Computed values

1. MnSbSe₂Br (Pnma): PBEsol (remark: not the ground state) net moment 5.0 μB/formula unit
2. BaCu₂Al₂ (I4/mmm): PBEsol magnetic moment per formula unit 0.00 μB
3. CsCo₂Se₂ (I4/mmm): HSE06 (remark: other calculations of this phase find no net moment) total magnetic moment 4.95 μB per formula unit
4. BaSrAl₆ (Pmm2): r2SCAN magnetic moment 0.00 μB per formula unit
5. LaY₃O₆ (R3̄m): r2SCAN total spin moment per formula unit 0.00 μB
6. L12 NiPt3 (Pm-3m): r²SCAN+SOC (remark: doubtful; other calculations of this phase find no net moment) magnetic moment 1.69 μB/formula unit
7. Ca₂SbI (R3m): rev-vdW-DF2 magnetic moment 0.00 μB/formula unit
8. Cr₂Se₃ (P6₃/mcm): r²SCAN+rVV10 total magnetic moment 0.00 μB per formula unit